BaPtF6 (R-3m), holes by HSE06 + spin-orbit coupling (remark: The holes are so heavy that they may hop rather than move in bands, which the calculation assumes) => thermopower S with 1e+18 carriers/cm³ at 300 K 822 uV/K, thermopower S with 1e+19 carriers/cm³ at 300 K 623 uV/K, thermopower S with 1e+20 carriers/cm³ at 300 K 424 uV/K, thermopower S with 1e+21 carriers/cm³ at 300 K 224 uV/K
CrAl7 (Fm-3m), neutral Al vacancy (next to 10 Al and 2 Cr), 32-atom cell by rev-vdW-DF2 (remark: doubtful) => net spin magnetization integrated over the cell 11.9 μB
orthorhombic OsAs₄ (No. 20) by DFT-LDA (remark: doubtful: the gap is so narrow that the bands may be inverted) => electron effective mass m* 0.53 m_e
rhombohedral AgInTeSe (No. 160) by r2SCAN+rVV10 => volume per atom 30.8 Å^3/atom
cubic ZrVRu₂ (No. 225) by r2SCAN meta-GGA => absorption cross section per unit volume of a small sphere in water from 400 to 700 nm 8.1 μm²/μm³, absorption cross section per unit volume of a small sphere in water from 700 to 1350 nm 3.2 μm²/μm³
orthorhombic RuZnP (No. 62) by r2SCAN meta-GGA => volume per atom 14.0 Å^3/atom
tetragonal Pd₉AgAl₂ (No. 123) by r2SCAN meta-GGA => reflectivity (450 nm) 58 %, reflectivity (550 nm) 64 %, reflectivity (633 nm) 66 %, reflectivity (650 nm) 65 %
cubic PtAsP (No. 198) by r2SCAN meta-GGA => magnetic moment per atom 0.00 Bohr magnetons per atom
monoclinic Sr₂PtCu (No. 11) by r2SCAN meta-GGA => bulk modulus K 42 GPa
monoclinic CaHCl₂ (No. 12) by r2SCAN+rVV10 => 1s orbital population per H atom (occupied states) 1.0, occupied H 1s band center relative to the valence band maximum -4.06 eV, 3p orbital population per Cl atom (occupied states) 5.8, occupied Cl 3p band center relative to the valence band maximum -1.02 eV
rhombohedral Ba₄Au₃ (0001) (No. 166), 9.1 Å thick film by PBEsol+SOC => density of states N(E) averaged over approximately EF ± 0.2 eV 1.097 states/eV per atom
amorphous (SiO₂)₀.₆₆₈(Li₂O)₀.₃₃₂ by r2SCAN+rVV10 (remark: a learned potential made the glass; this method failed its lab check; its conductivities tend to be low) => kAF (T = 100 K) 0.491 W/m·K, kAF (T = 150 K) 0.710 W/m·K, kAF (T = 200 K) 0.866 W/m·K, kAF (T = 250 K) 0.978 W/m·K, kAF (T = 400 K) 1.17 W/m·K, kAF (T = 500 K) 1.23 W/m·K
tetragonal CaAg₈Zn₄ (No. 139) by GGA-PBEsol => mass density 8.81 g/cc, energy above the lowest-energy combination of other phases -10 meV/atom, DOS at the Fermi level 0.36 per eV per atom
hexagonal Gd₃WO₆(BO₃) (No. 173) by r2SCAN meta-GGA => valence-band effective DOS at 300 K 1.3e+20 cm⁻³, energy separation to the next valence band of the same spin 0.00 eV, ΔE to VB top of opposite spin 0.06 eV
tetragonal Cs₂UI₂Br₄ (No. 139) by HSE06 hybrid DFT => magnitude of the largest U magnetic moment within atomic spheres 1.93 μB
Ba2Mn(PO4)2 (P21/c), at 300 K by r2SCAN+U => cubic force at classical thermal amplitudes (% of harmonic) 14
Ti0.75Hf0.25O2 (Pbca), random alloy by HSE06 hybrid DFT => energy gap Eg from the VBM to the CB valley at k ≈ (0.32, 0.04, 0) 4.28 eV
hexagonal Mg₃RuIr₂Sn₃ (No. 189) by r2SCAN meta-GGA => CIELAB lightness L* 76, CIELAB red-green coordinate a* -4, b* value 11, chroma C* 11
monoclinic PdPt₂F₉ (No. 5) by r2SCAN and PBEsol+U => elastic tensor component C11 53.6 GPa, elastic tensor component C12 5.2 GPa, elastic tensor component C13 38.5 GPa, elastic tensor component C22 25.1 GPa, elastic tensor component C23 14.8 GPa, elastic tensor component C33 77.6 GPa
monoclinic Ac₃Cu₂RuO₉ (No. 12) by r2SCAN+U => g(EF) 0.051 per eV per atom
monoclinic KCuMnCl₆ (No. 5) by r2SCAN+U+rVV10 => ΔEf -1.29 eV/atom
rhombohedral CdRhF₆ (No. 148) by r2SCAN meta-GGA => lattice parameter along the a axis 5.125 Å, c lattice constant 14.44 Å
ZnIn3AsSe4 (P1) by r2SCAN+D4 => ΔEf -0.66 eV/atom
rhombohedral cobalt hexafluorozirconate (No. 166) by r2SCAN+U => mean Bader basin volume V_Bader of Co 9.2 Å3, mean Bader basin volume V_Bader of Zr 9.9 Å3, mean Bader basin volume V_Bader of F 16.4 Å3
rhombohedral AgNa₂BiBr₆ (No. 146) by GGA-PBEsol => bulk modulus K 24 GPa
C15 TaV2 (Fd-3m) by r2SCAN meta-GGA => ⟨q_Bader⟩(Ta) 0.20 e, ⟨q_Bader⟩(V) -0.10 e
monoclinic Sc₃BiPO (No. 11) by r2SCAN meta-GGA => orbital-resolved DOS at EF for Sc 3d (eV⁻¹ per Sc atom) 0.76, orbital-resolved DOS at EF for Bi 6s (eV⁻¹ per Bi atom) 0.005, orbital-resolved DOS at EF for Bi 6p (eV⁻¹ per Bi atom) 0.18, orbital-resolved DOS at EF for P 3p (eV⁻¹ per P atom) 0.049, orbital-resolved DOS at EF for O 2p (eV⁻¹ per O atom) 0.043
monoclinic Y₂MgPdO₆ (No. 14) by r2SCAN meta-GGA => E_hull 10 meV/atom, cohesive energy (E_coh) 5.84 eV/atom, mass density 5.90 g/cc
tetragonal Cu₂MgSiS₄ (No. 121), lithium on the magnesium site, in the growth environment that most promotes this defect by r2SCAN with HSE06 band edges => E_form (EF at midgap) -0.42 eV
gamma′-trinickel aluminide (No. 221) by rev-vdW-DF2 => volume per atom 11.1 Å^3/atom
triclinic CsBi₂Br₇ (No. 2) by r2SCAN+rVV10 (remark: without LO-TO splitting) => maximum zone-center phonon frequency (no LO-TO splitting) 194 cm⁻¹
tetragonal Cs₂CuAuCl₂Br₄ (No. 139) by DFT-LDA => directionally averaged hole effective mass (harmonic mean) 0.419 m_e